First-principles data

When a-GeAsSe (atomic ratio Ge:As:Se = 11:23:66) is calculated with r2SCAN+rVV10 (remark: a learned potential made the glass), the average BEC of As is 1.78 e, the average BEC of Ge is 2.44 e and the average BEC of Se is -1.03 e. When La6SbSe3S2 in C2/m is calculated with r2SCAN+rVV10, the calculated Eg (with SOC) is 0.00 eV. We ran HSE06 on Cl on O's site in CH10AlFN2O6P2 in Cmcm (site 8g at 0.17 0.61 0.25) and found that its (−/+) thermodynamic transition level above the valence band edge is 4.54 eV and its (−/+) thermodynamic transition level below the conduction band edge is 2.80 eV. We ran r2SCAN on Li2CaAg2Bi2 in R-3m and found that its average volume per atom is 23.2 Å³/atom. When layered perovskite distrontium ruthenate in I4/mmm is calculated with r2SCAN, with independent particles, the imaginary part of the film's refractive index at 248 nm is 0.49 and the optical constant n of the film at a wavelength of 248 nm is 2.14. We ran r2SCAN+rVV10 on AgInSnSe4 in I-4 and found that its average volume per atom is 27.7 Å³/atom. We ran r2SCAN on Nb4AsP3 in Pmm2 (-3% biaxial strain in the (001) plane) and found that its frequency of the lowest Γ-point optical mode (negative values denote imaginary frequencies) is 82.52 1/cm. We ran HSE06 on Ba3Te2F2 in C2/m and found that its calculated Eg (direct) is 2.89 eV, its calculated Eg (with SOC) is 2.44 eV and its calculated min. direct gap (incl. SOC) is 2.68 eV. When Fe6Ni5Cu in Cmmm is calculated with r2SCAN, the logarithmic volume derivative of the magnetic moment is 0.52 and the modulus of hydrostatic compression is 188 GPa. We ran r2SCAN on the (10-10) surface plane of ZrMoP in P-62m (outermost layer Zr, subsurface P) and found that its out-of-plane displacement of outer zirconium atoms (positive away from the slab centre) is -0.17 angstrom. We ran vdW-DF-C09 on Sr2IrNi in R3m and found that its D(E) averaged from about 0.4 eV below to about 0.4 eV above EF is 1.160 states/eV per atom. We ran r2SCAN on lithium osmate in R-3c and found that its total magnetic moment per atom is 0.00 μ_B/atom.